Simulation summary

[PBEsol+DMFT at 600 K with J = 0.3 eV and a fixed double counting] CoPd17Si9 (No. 38), j: 0.3, double counting: fixed, bands: pbesol, kelvin: 600: magnetic ions' share of the states at the poorer edge of the gap by DMFT, taken as 0 if there is no gap or a wide band sets it = 0.00 %
[HSE06+D3(BJ)] Hf3S5Se3Ti (No. 8), freestanding sheet, 2-layer (remark: doubtful): surface electron affinity = 5.3 eV